{"formula": "HfZrSnGeO₈", "sg": "#47", "xc": "MACE-MPA-0 (machine-learned potential)", "cell volume (12 atoms) [Å³]": 146.0}
{"formula": "Li₂HgTe₂", "sg": "#139", "xc": "LDA", "unit cell volume [Å³]": 275.7, "number of formula units Z": 2, "volume per atom [Å³]": 27.57}
{"formula": "Al₄B₂N₄AsP", "sg": "#8", "xc": "PBEsol", "cell volume [Å³]": 272.8, "number of atoms in the cell": 24}
{"formula": "FrNaBr2", "sg": "P4/nmm", "xc": "r²SCAN+rVV10", "cell volume V [Å³]": 302.8, "number of atoms in the cell": 8}
{"formula": "AuSnSb₂", "sg": "#65", "xc": "HSE06", "conventional cell volume [Å³]": 205.1, "number of atoms in the cell": 8}
{"formula": "Ca₄Sb₂Te", "sg": "#122", "xc": "r²SCAN+rVV10", "unit cell volume [Å³]": 842.0, "number of atoms in the cell": 28}
{"formula": "Ag₅AlS₄", "sg": "#9", "xc": "r²SCAN+rVV10", "cell volume (40 atoms) [Å³]": 784.0}
{"formula": "TiNbMo₂", "sg": "#225", "xc": "r²SCAN", "unit-cell volume (16 atoms) [Å³]": 259.4}
{"formula": "C14 ScFe₂", "xc": "LAK", "unit cell volume [Å³]": 190.7, "number of formula units Z": 4}
{"formula": "WB₄", "sg": "#194", "xc": "SCAN", "cell volume V (10 atoms) [Å³]": 81.75, "volume per atom [Å³]": 8.175}
{"formula": "arsenopyrite-type RuAsS", "xc": "r²SCAN", "unit-cell volume (12 atoms) [Å³]": 194.9}
{"formula": "Ba₂Ca₂As₂O", "sg": "#139", "xc": "HSE06", "unit-cell volume [Å³]": 377.3, "number of formula units Z": 2, "volume per atom [Å³]": 26.95}